lithium antimonate (LiSbO$_3$) in R-3, No. 148 by PBEsol → volume of the unit cell (hexagonal axes) 341.6 Å³, number of formula units Z 6
beryllium selenide (BeSe) in P4$_2$/mnm, No. 136 by PBEsol0 → volume of the unit cell 140.2 Å³, number of formula units Z 4, volume per atom 17.52 Å³
AuAg$_2$Sb in P3m1, No. 156 by RPBE → volume of the unit cell (Z = 1) 84.65 Å³, volume per atom 21.16 Å³
MgGa$_2$As$_2$S$_4$ in P-3m1, No. 164 by optB86b-vdW → volume of the unit cell 198.0 Å³, number of formula units Z 1
Li$_6$CSe in P-6m2, No. 187 by r2SCAN → volume of the unit cell 104.9 Å³, number of formula units Z 1, volume per atom 13.11 Å³
AlB2-type hafnium diboride by HSE06 → volume of the unit cell (3 atoms) 29.43 Å³
YScZr in I4mm, No. 107 by MS-PBEl → volume of the unit cell (6 atoms) 162.2 Å³
Ta$_2$Mo$_5$ in I4/mmm, No. 139 by LDA → volume of the unit cell (14 atoms) 219.1 Å³
W$_2$OsB$_2$ in Pnnm, No. 58 by r2SCAN → volume of the unit cell (Z = 4) 223.2 Å³
CsScSn$_2$Te$_6$ in P1, No. 1 by HSEsol → volume of the unit cell 389.5 Å³, number of formula units Z 1
Hg4Br5ClI2 in Fmm2 by PET-OMAD-S+D3(BJ) (machine-learned potential) → volume of the unit cell (48 atoms) 1503 Å³
HfNiIrPt in Pmmm, No. 47 by r2SCAN → volume of the unit cell (Z = 1) 59.20 Å³, volume per atom 14.80 Å³
CaInSeS in R3m, No. 160 by SevenNet-0 (machine-learned potential) → volume of the unit cell (hexagonal axes, 12 atoms) 305.6 Å³, volume per atom 25.46 Å³
rhombohedral molybdenum disulfide by r2SCAN+rVV10 → volume of the unit cell (hexagonal axes, Z = 3) 162.3 Å³, volume per atom 18.03 Å³
MoRuIrO$_6$ in P3m1, No. 156 by HSE06 → volume of the unit cell 85.50 Å³, number of atoms in the cell 9
Ti4ZnInC2 in P-6m2 by optB88-vdW → volume of the unit cell (Z = 1) 116.3 Å³